| Formula | Space group | Method | Result | observed |
|---|---|---|---|---|
| Ca2YbAsCl3 | P4/mmm | r2SCAN+rVV10 | electrons per atom (filled shells, Yb 5d) 1.3; electrons per atom (filled shells, Yb 4f) 13.9; band centre from the valence band top (filled shells, Yb 4f) -0.13 eV; electrons per atom (filled shells, As 4s) 1.6; band centre from the valence band top (filled shells, As 4s) -11.04 eV; electrons per atom (filled shells, As 4p) 4.7 | - |
| TiVCrSb3 | P-6c2 | DFT-r2SCAN | largest atomic moment 3.27 μB; magnetisation 0.00 T; size of the spin polarisation at Fermi level 0.00 %; lead of parallel spins over the best other order -49 meV per magnetic atom | - |
| NaCl-type magnesium telluride | - | DFT-r2SCAN | density 4.79 g/cm³; cohesive energy 2.98 eV/atom | MgTe (phase not stated): cohesive energy = 2.86 eV per atom (heats of formation); MgTe (wurtzite, P63mc): density = 3.85 g/cm³ |
| Na4Y3NpS8 | R-3m | DFT-r2SCAN | magnetisation 0.13 T | - |